Calculated properties

UTl2S2Br4 in C2/m
functional: r2SCAN+rVV10
splitting of the top two valence bands: 0.02 eV

BiGaMg6 in Amm2
functional: r2SCAN meta-GGA
Ga-site V_zz: -3.78 ×10²¹ V/m²
gallium electric field gradient (EFG) asymmetry parameter: 0.48
abs(C_Q) for Ga: 15.6 MHz
highest NQR transition frequency for Ga: 8.10 MHz
Bi-site V_zz: -14.6 ×10²¹ V/m²
bismuth electric field gradient (EFG) asymmetry parameter: 0.59

HfO2 in Pca21, Ti_i diffusion, polar orthorhombic, net charge +4
functional: r2SCAN meta-GGA
E_mig along [0 0 1]: 2.52 eV
upper-bound migration energy E_m parallel to the (0 1 0) plane: 3.26 eV
three-dimensional diffusion barrier (upper limit): 3.67 eV

V4MoCr3 in Pmmm
functional: r2SCAN meta-GGA
magnetic polarization J: 0.20 T
electron spin polarisation at ε_F: -28 %

CoAuS2 in P63/mmc
functional: DFT-LDA
remark: doubtful: the gap is so narrow that the bands may be crossed or inverted
calculated band-gap energy: 0.1 eV

Cu2ScYO2Se2 in P4mm
functional: DFT (PBEsol)
elastic stiffness constant C13: 62.12 GPa
elastic stiffness constant C33: 123.2 GPa
elastic stiffness constant C44: 7.39 GPa
Poisson's ratio (Voigt–Reuss–Hill average): 0.378

AuNb2 in P4/nmm
functional: r2SCAN meta-GGA
Nb 4d orbital occupancy per atom: 4.2
centroid of the occupied Nb 4d PDOS (E_F = 0): -1.89 eV
Au 5d orbital occupancy per atom: 9.5
centroid of the occupied Au 5d PDOS (E_F = 0): -5.30 eV

GaRhRuFe in F-43m
functional: r2SCAN meta-GGA
mean atomic volume: 13 Å³/atom

ordered Cs0.5Rb0.5C in Pnma
functional: r2SCAN meta-GGA
abs(C_Q) for Rb: 12.7 MHz
highest NQR transition frequency for Rb: 6.94 MHz
C-site V_zz: -6.58 ×10²¹ V/m²
carbon electric field gradient (EFG) asymmetry parameter: 0.01

GeSbS3 in R-3
functional: DFT-LDA
mean atomic volume: 22 Å³/atom

CuVO3 in C2/c
functional: r2SCAN+U
formation enthalpy: -1.8 eV/atom

PdAg2Mg6 in P-3m1
functional: rMS-RPBEl
mean atomic volume: 19 Å³/atom